{"formula": "In3RhMgSc", "sg": "Pmma", "xc": "r2SCAN", "calculated band gap [eV]": 0.00}